Calculated properties

According to r2SCAN, SrBiO3 (C2/m, #12) has a unit-cell volume of 312.2 Å³, a number of atoms in the cell of 20 and a volume per atom of 15.61 Å³.

At the BEEF-vdW level, TaTe2 (R-3m) shows a unit-cell volume (hexagonal axes) of 517.8 Å³ and a number of formula units Z of 6.

At the PBEsol level, CaPd3Au2 (P6/mmm, #191) shows a unit-cell volume (Z = 1) of 110.8 Å³.

At the PBEsol level, LaAgOSe (P3m1, #156) shows a unit-cell volume of 91.39 Å³ and a number of atoms in the cell of 4.

At the PBEsol level, TaMo5 (P-3m1, #164) shows a unit-cell volume (6 atoms) of 94.00 Å³.

At the r2SCAN level, CsKCl2 (R-3m) shows a unit-cell volume (hexagonal axes, 12 atoms) of 439.0 Å³.

At the rev-vdW-DF2 level, Li2HfF6 (P-31m) shows a unit-cell volume of 100.1 Å³, a number of atoms in the cell of 9 and a volume per atom of 11.12 Å³.

At the r2SCAN+rVV10 level, TaWMo (I4mm, #107) shows a unit-cell volume (Z = 2) of 97.59 Å³.

At the vdW-DF-cx level, ZnY2O4 (Cmcm, #63) shows a unit-cell volume (28 atoms) of 366.4 Å³.

At the r2SCAN+D3(BJ) level, In2Ga2Se3Te (Pm, #6) shows a unit-cell volume of 455.9 Å³ and a number of formula units Z of 2.

At the EAM (force field) level, Fe3Pb2 (R-3m, #166) shows a unit-cell volume (hexagonal axes) of 557.2 Å³ and a number of formula units Z of 6.

According to MACE-MPA-0 (machine-learned potential), Y2Ga2AlN5 (R-3m, #166) has a unit-cell volume (hexagonal axes) of 341.1 Å³, a number of atoms in the cell of 30 and a volume per atom of 11.37 Å³.

According to PET-OMat-S (machine-learned potential), cubic GeTe (Fm-3m) has a unit-cell volume of 216.1 Å³ and a number of formula units Z of 4.

According to CHGNet 0.3.0 (machine-learned potential), Pt8NiPd (P4/m, #83) has a unit-cell volume of 152.8 Å³, a number of formula units Z of 1 and a volume per atom of 15.28 Å³.

According to r2SCAN+D4, ZnHPTeO6 (P21, #4) has a unit-cell volume of 230.2 Å³, a number of atoms in the cell of 20 and a volume per atom of 11.51 Å³.

According to PET-OMat-S (machine-learned potential), ZnAl2S4 (zinc thioaluminate) (P-42m, #111) has a unit-cell volume (7 atoms) of 147.0 Å³ and a volume per atom of 21.00 Å³.

At the CHGNet 0.3.0 (machine-learned potential) level, HfSiO4 (hafnium silicate) (Cmmm, #65) shows a unit-cell volume of 123.4 Å³, a number of formula units Z of 2 and a volume per atom of 10.28 Å³.

According to PBEsol, TaCo3 (Pmmn, #59) has a unit-cell volume of 93.52 Å³ and a number of formula units Z of 2.

At the SevenNet-l3i5 (machine-learned potential) level, MnPtNi4 (Cmmm) shows a unit-cell volume (12 atoms) of 143.9 Å³ and a volume per atom of 11.99 Å³.

According to PET-OMAD-S (machine-learned potential), ordered Si0.5Ge0.5 (C2/c, #15) has a unit-cell volume (16 atoms) of 339.8 Å³.

According to PET-OMAD-S (machine-learned potential), MgWS4 (P2/c) has a unit-cell volume (Z = 2) of 240.5 Å³.

At the PBEsol level, V4GeSn3 (P-43m, #215) (remark: not the ground state) shows a unit-cell volume of 207.0 Å³ and a number of formula units Z of 1.

At the MACE-MPA-0+D3(BJ) (machine-learned potential) level, MgGa2GeN4 (Amm2, #38) shows a unit-cell volume (16 atoms) of 188.1 Å³.

According to HSE06, CuAg3Sb4S8 (Pm, #6) has a unit-cell volume of 370.4 Å³, a number of atoms in the cell of 16 and a volume per atom of 23.15 Å³.

According to LDA, Ca3ZnO4 (Cmmm, #65) has a unit-cell volume of 194.1 Å³, a number of atoms in the cell of 16 and a volume per atom of 12.13 Å³.

At the r2SCAN level, CsLiZrS3 (Cmcm, #63) shows a unit-cell volume of 591.8 Å³ and a number of atoms in the cell of 24.

According to r2SCAN, Ti3Tc2Ru (Cmmm) has a unit-cell volume of 175.6 Å³ and a number of atoms in the cell of 12.

At the PBE level, In4B2P5As (Pm) shows a unit-cell volume of 253.0 Å³ and a number of atoms in the cell of 12.

According to LDA, NdAlGe (I41md, #109) has a unit-cell volume of 253.4 Å³, a number of atoms in the cell of 12 and a volume per atom of 21.12 Å³.

According to PBEsol, DyPtPb (F-43m, #216) (remark: not the ground state) has a unit-cell volume (12 atoms) of 296.0 Å³.

According to r2SCAN, PtGe7SeTe7 (Cm, #8) has a unit-cell volume (32 atoms) of 831.9 Å³.

According to r2SCAN, CaPt2Al2 (I4/mmm, #139) has a unit-cell volume (Z = 2) of 186.2 Å³.